Calculated properties

Q: What does PBEsol give for AsCdPSr2 [Cmc2_1, No. 36]?
A: The unit cell volume is 540.8 Å³ and the number of atoms in the cell is 20.

Q: What does SevenNet-l3i5 (machine-learned potential) give for InGa5Al2P8 [I-4]?
A: The unit cell volume is 687.2 Å³, the number of atoms in the cell is 32 and the volume per atom is 21.48 Å³.

Task: estimate the PBEsol result for AlB2Cr2 MAB phase.
Answer: unit cell volume (Z = 2) 92.42 Å³

Task: estimate the r²SCAN result for ErMnSi [Pnma, No. 62].
Answer: unit cell volume 222.1 Å³, number of formula units Z 4 and volume per atom 18.51 Å³